| crystal | functional | remark | zero-frequency dielectric constant |
|---|---|---|---|
| aluminum silicon oxynitride glass (Al₀.₆₅Si₀.₃₅O₁.₁₁₇N₀.₃₇₂) | DFT-r2SCAN | a learned potential made the glass | 7.922 |
| amorphous Hf80Ti20 oxide | DFT-r2SCAN | a learned potential made the glass | 21.754 |
| Si-C-B-N glass (24 at.% C, 17 at.% B and 11 at.% N, balance Si, 2.307 g/cc) | DFT-r2SCAN | a learned potential made the glass | 14.7 |
| Ga₀.₄Sn₀.₃₆Zn₀.₂₄O₁.₅₆ glass | DFT-r2SCAN | a learned potential made the glass | 12.695 |
| amorphous Sn76In24 oxide | DFT-r2SCAN | a learned potential made the glass | 16.262 |
| Si₀.₆₉Ti₀.₁₃B₀.₁₁Al₀.₀₇O₁.₉₁ glass | DFT-r2SCAN | a learned potential made the glass | 5.018 |
| amorphous As27Ge22Te51 | DFT-r2SCAN | a learned potential made the glass | 23.925 |
| aluminum silicon oxynitride glass (Al₀.₅₄Si₀.₄₆O₁.₃₉N₀.₂₂₆) | DFT-r2SCAN | a learned potential made the glass | 6.588 |